First-principles data

[r2SCAN+rVV10] Cs5In(P2Se6)2 (space group P42/m): shortest P–Se distance = 2.13 Å, shortest In–Se distance = 2.67 Å, shortest Cs–Se distance = 3.64 Å
[r2SCAN+rVV10] Na3InS3 (space group C2/c): shortest In–S distance = 2.43 Å, shortest Na–S distance = 2.71 Å